compound & space group & case & method & remark & result \\
\hline
monoclinic Rb$_2$SbB$_3$O$_8$ & P2$_1$/c & substitutional Si impurity at the Sb site, in the growth that favours it most & r2SCAN with HSE06 band edges & further charges may be stable & defect formation energy of the 0 charge state for E$_F$ at the valence band edge 2.41 eV; defect formation energy of the -1 charge state for E$_F$ at the valence band edge 5.05 eV \\
monoclinic Na$_3$Tm$_2$InSe$_6$ & C2/m & substitutional F impurity at the Se site, site 8j at 0.24 0.34 0.73, in the growth that favours it most & r2SCAN+rVV10 with HSE06 band edges & - & defect formation energy of the +1 charge state for E$_F$ at the valence band edge -0.53 eV; defect formation energy of the -1 charge state for E$_F$ at the valence band edge 3.22 eV \\
ZnBe3Te4 & P-43m & Zn vacancy, in the growth that favours it most & r2SCAN with HSE06 band edges & further charges may be stable & defect formation energy of the +1 charge state for E$_F$ at the valence band edge 1.96 eV; defect formation energy of the 0 charge state for E$_F$ at the valence band edge 1.89 eV; defect formation energy of the -1 charge state for E$_F$ at the valence band edge 2.07 eV; defect formation energy of the -2 charge state for E$_F$ at the valence band edge 2.97 eV \\
tetragonal AgAl$_3$As$_2$Te$_2$ & P$\bar{4}$m2 & substitutional O impurity at the As site, in the growth that favours it most & r2SCAN+rVV10 with HSE06 band edges & - & defect formation energy of the +1 charge state for E$_F$ at the valence band edge 2.62 eV; defect formation energy of the -1 charge state for E$_F$ at the valence band edge 3.60 eV \\
NaSn2(PO4)3 & R-3c & interstitial Na, in the growth that favours it most & r2SCAN with HSE06 band edges & - & defect formation energy of the +1 charge state for E$_F$ at the valence band edge -3.00 eV \\
tetragonal Zn$_3$BeTe$_4$ & I$\bar{4}$2m & substitutional Li impurity at the Zn site, site 2a at 0 0 0, in the growth that favours it most & r2SCAN+rVV10 with HSE06 band edges & - & defect formation energy of the 0 charge state for E$_F$ at the valence band edge 0.88 eV; defect formation energy of the -1 charge state for E$_F$ at the valence band edge 0.95 eV \\
monoclinic TiS$_3$ & P2$_1$/m & H interstitial defect, in the growth that favours it most & r2SCAN+rVV10 with HSE06 band edges & - & defect formation energy of the +1 charge state for E$_F$ at the valence band edge 0.82 eV; defect formation energy of the 0 charge state for E$_F$ at the valence band edge 1.82 eV \\
monoclinic AgMgGaSe$_3$ & Cm & substitutional Li impurity at the Mg site, in the growth that favours it most & r2SCAN+rVV10 with HSE06 band edges & further charges may be stable & defect formation energy of the -1 charge state for E$_F$ at the valence band edge 0.64 eV \\
Cu3VSe4 & P-43m & Se vacancy, in the growth that favours it most & r2SCAN with HSE06 band edges & further charges may be stable & defect formation energy of the +1 charge state for E$_F$ at the valence band edge 1.84 eV; defect formation energy of the 0 charge state for E$_F$ at the valence band edge 2.64 eV \\
tetragonal ordered Mg$_{0.25}$Hg$_{0.25}$Cd$_{0.5}$S & I$\bar{4}$2m & Cd vacancy, in the growth that favours it most & r2SCAN+rVV10 with HSE06 band edges & - & defect formation energy of the -2 charge state for E$_F$ at the valence band edge 4.53 eV \\
monoclinic SrGa$_2$Ge$_2$O$_8$ & P2$_1$/c & substitutional Mg impurity at the Ga site, site 4e at 0.43 0.08 0.73, in the growth that favours it most & r2SCAN with HSE06 band edges & - & defect formation energy of the 0 charge state for E$_F$ at the valence band edge 1.99 eV; defect formation energy of the -1 charge state for E$_F$ at the valence band edge 4.01 eV \\
cubic Ca$_6$HfO$_8$ & Fm$\bar{3}$m & native Hf interstitial, in the growth that favours it most & r2SCAN with HSE06 band edges & further charges may be stable & defect formation energy of the -2 charge state for E$_F$ at the valence band edge 15.55 eV; defect formation energy of the -4 charge state for E$_F$ at the valence band edge 28.23 eV \\
orthorhombic Ca2Si & Pnma & N on Si's site, in the growth that favours it most & r2SCAN with HSE06 band edges & - & defect formation energy of the +1 charge state for E$_F$ at the valence band edge 1.11 eV; defect formation energy of the 0 charge state for E$_F$ at the valence band edge 1.29 eV; defect formation energy of the -2 charge state for E$_F$ at the valence band edge 3.52 eV \\
Cu3TaTe4 & P-43m & I on Te's site, in the growth that favours it most & r2SCAN+rVV10 with HSE06 band edges & further charges may be stable & defect formation energy of the +1 charge state for E$_F$ at the valence band edge 0.59 eV; defect formation energy of the -1 charge state for E$_F$ at the valence band edge 3.71 eV \\
BiSb3Te6 & Cm & N on Te's site, site 2a at 0.77 0 0.59, in the growth that favours it most & r2SCAN+rVV10 with HSE06 band edges & - & defect formation energy of the 0 charge state for E$_F$ at the valence band edge 3.10 eV; defect formation energy of the -1 charge state for E$_F$ at the valence band edge 3.11 eV \\
Cu2InGaO4 & P-3m1 & Si on Ga's site, in the growth that favours it most & r2SCAN with HSE06 band edges & - & defect formation energy of the +1 charge state for E$_F$ at the valence band edge 1.20 eV; defect formation energy of the 0 charge state for E$_F$ at the valence band edge 2.99 eV \\